{"compound": "Sr2Rh5Ge4", "space_group": "Fmmm", "system": "point defect Va_{Rh}^{0} (site 3 of 3), 33 atoms per supercell, pure elements as reference", "method": "r2SCAN+SOC", "remark": "doubtful: it includes the strain energy of another functional's geometry", "defect formation enthalpy ΔHf [eV]": 1.7}
{"compound": "W2NiP3", "space_group": "C2/m", "method": "r²SCAN", "free-carrier plasma frequency [eV]": 2.80, "√⟨v_F²⟩ [×10⁵ m/s]": 3.38, "product of electrical resistivity ρ and carrier mean free path λ [×10⁻¹⁶ Ω m²]": 22.5, "ωp,min [eV]": 2.30, "Drude plasma energy (maximum over directions) [eV]": 3.38, "ρλ along the most favorable axis [×10⁻¹⁶ Ω m²]": 16.3}
{"compound": "Dy6Ni2Ga", "space_group": "Immm", "method": "r²SCAN", "bulk resistivity times mean free path along the axis where the product is largest [×10⁻¹⁶ Ω m²]": 42.7}
{"compound": "Ba3CaU2O9", "space_group": "P-3m1", "method": "HSE06", "theoretical lowest direct bandgap [eV]": 3.83}